Calculated properties

| crystal | space group | method | remark | formation energy [eV/atom] |
|---|---|---|---|---|
| B1 Ir1 S3 | #162 | r2SCAN meta-GGA | - | -0.45 |
| La1 Mn1 Pd1 Si2 | #119 | r2SCAN meta-GGA | - | -0.82 |
| Al2 Nb1 Ni1 | #119 | r2SCAN meta-GGA | doubtful: it includes the strain energy of another functional's geometry | -0.27 |
| CaFe11O16 | Cm | r²SCAN+U | - | -1.74 |
| Pd2 Sn1 Y1 | #225 | GGA-PBEsol | - | -0.90 |
| As2 Hf1 K2 | #72 | r²SCAN+rVV10 | - | -0.82 |
| Cs2 Hg1 I4 | #11 | r2SCAN meta-GGA | - | -1.22 |
| Ca3 Ge4 Sc7 Si4 | #1 | GGA-PBE | - | -0.75 |